{"formula": "monoclinic Ga₂Si₂O₇", "sg": "#14", "xc": "PBE0", "magnetic moment [μB per formula unit]": 0.00}
{"formula": "Y2PSe", "sg": "P4/mmm", "xc": "r2SCAN meta-GGA", "total magnetic moment per formula unit [μB]": 0.00}
{"formula": "hexagonal ZrBe₂", "sg": "#194", "xc": "r2SCAN meta-GGA", "total magnetic moment per formula unit [μB]": 0.00}
{"formula": "rhombohedral CoCO₃ (cobaltous carbonate)", "sg": "#167", "xc": "LAK", "magnetic moment per formula unit [μB]": 0.00}